## LaMnO4 (P21/c)
r²SCAN+U results
electron density of states mass: 4.6 m_e
effective density of conduction states at 300 K: 2.5e+20 per cm³
distance to the next conduction band of its spin: 0.00 eV
distance to the conduction bottom of the other spin: 0.96 eV
hole mass: 1.7 m_e
hole density of states mass: 1.9 m_e

## TiOs2Be (Fm-3m)
PBEsol results
bulk modulus: 260 GPa

## orthorhombic ZrRhB₄ (Pbam, #55)
r2SCAN results
electrons per atom (filled shells, Zr 4d): 2.8
band centre from the Fermi level (filled shells, Zr 4d): -4.17 eV
electrons per atom (filled shells, Rh 4d): 8.0
band centre from the Fermi level (filled shells, Rh 4d): -4.32 eV
electrons per atom (filled shells, B 2p): 2.5
band centre from the Fermi level (filled shells, B 2p): -5.62 eV

## orthorhombic CuSnSb (Pmn2₁, #31)
PBEsol results
remark: without LO-TO splitting
highest zone-center phonon: 214 cm⁻¹

## tetragonal Ta₃Mo (I4/mmm, #139), (100) surface plane, d_slab = 6.9 Å
PBEsol results
remark: doubtful
density of states within about 0.2 eV of the Fermi level: 1.124 states/eV per atom

## tetragonal MgCu₂I₄ (I-42m, #121)
LDA results
volume: 30 Å³ per atom

## orthorhombic Mg₂Cu (Fddd, #70)
r2SCAN results
electron phonon coupling lambda: 0.19
three lowest branches share of lambda: 17 %
superconducting temperature: 0.00 K
superconducting temperature anisotropic: 0.00 K
Sommerfeld coefficient with phonon enhancement: 2.3 mJ/(K² mol of formula units)
states of both spins at Fermi level: 0.28 per eV per atom

## monoclinic K₂CeAg₂Se₄ (C2/m, #12)
HSE06 results
calculated band gap: 1.1 eV

## Sr2Pt3 (Cmce)
r2SCAN results
interband ε2 (3 eV): 9.9
interband ε2 (5 eV): 5.5

## monoclinic RbV₄S₈ (C2/m, #12)
r2SCAN results
magnetic moment: 0.4 μB per atom

## cubic Sc2O3 (Ia-3), Zr on Sc's site next to a vacancy of O
HSE06 results
net spin moment (charge +3): 0 μB
net spin moment (charge +2): 1 μB
net spin moment (charge +1): 0 μB
net spin moment (charge 0): 1 μB
net spin moment (charge -1): 0 μB
net spin moment (charge -2): 1 μB

## monoclinic MnPd₆Pt₂ (C2/m, #12)
r2SCAN results
formation energy: -0.2 eV per atom

## tetragonal CaZn₂Ge₂ (I4/mmm, #139), (101) surface plane, half a layer of Ca termination above Zn
r2SCAN results
surface energy: 0.8 J/m²

## orthorhombic KRbBr₂F₂ (Cmme, #67), superlattice period 2 + 2
r2SCAN results
electron effective mass: 1.24 electron masses

## hexagonal Ni₃Sn
PBEsol + SOC results
phonon energy below which half of the resistivity at 77 K lies: 17 meV

## trigonal Pt₇Ni₂ (P-31m, #162), ferromagnetic
PBEsol results
density of states within about 0.4 eV of the Fermi level: 1.452 states/eV per atom
spin polarisation near the Fermi level: -28.79 %
largest spin moment on one atom: 0.835 μB

## rhombohedral ScTaN₂ (R3m, #160)
HSE06 results
calculated band gap: 0.3 eV

## hexagonal HfZrCu₄Al₂ (P-6m2, #187)
r2SCAN results
interband ε2 (3 eV): 14
interband ε2 (5 eV): 11

## tetragonal SrCa₂MgRh (P4/mmm, #123)
r2SCAN results
quadrupole coupling size (Ca): 4.15 MHz
highest NQR line (Ca): 0.888 MHz
field gradient Vzz (Mg): -2.73 ×10²¹ V/m²
field gradient's asymmetry (Mg): 0.00
quadrupole coupling size (Mg): 13.2 MHz
highest NQR line (Mg): 3.95 MHz

## tetragonal Ag₃Sn (I4/mmm, #139)
PBEsol + SOC results
highest phonon energy: 20 meV

## rock-salt NbN(100)/MgO(100) junction, lattice match 2
r²SCAN+rVV10 results
shortest distance across: 2.13 Å
interface dipole: 1.50 eV

## orthorhombic LaMg₂TaN₄ (Pmn2₁, #31), T = 600 K
r2SCAN results
lattice thermal conductivity (a): 6.0 W/(m K)
lattice thermal conductivity (b): 2.7 W/(m K)
lattice thermal conductivity (c): 3.9 W/(m K)

## cubic ordered Hg₀.₂₅Cd₀.₇₅S (P-43m, #215), native S interstitial
HSE06 results
transition level above valence band (+2/+1): 0.46 eV
transition level below conduction band (+2/+1): 1.20 eV
transition level above valence band (+1/0): 0.60 eV
transition level below conduction band (+1/0): 1.06 eV

## tetragonal KNaLaNbO₅ (P4/nmm, #129), La-site vacancy
r²SCAN with HSE06 band edges results
emission width at 300 K (electron capture at charge -2): 0.80 eV